{"compound": "delafossite CuGaO2", "space_group": "R-3m", "method": "PBEsol", "unit cell volume (hexagonal axes) [Å³]": 130.7, "number of atoms in the cell": 12}